First-principles data

* BaPt(AsO4)2 (space group P-3): r2SCAN Ba RMS displacement per axis at 298 K 0.105 Å, Pt RMS displacement per axis at 298 K 0.065 Å, As RMS displacement per axis at 298 K 0.074 Å, O RMS displacement per axis at 298 K 0.104 Å
* orthorhombic sodium scandium chloride NaScCl₄ (space group Pbcn): r²SCAN+rVV10 Na RMS displacement per axis at 298 K 0.162 Å, Sc RMS displacement per axis at 298 K 0.127 Å, Cl RMS displacement per axis at 298 K 0.155 Å